DFT results

## strontium lead telluride Sr3PbTe4 (No. 47)
r2SCAN results
hole mass (harmonic mean over directions): 0.237 m_e

## B4CY2 (No. 71)
r2SCAN results
volume: 12 Å³ per atom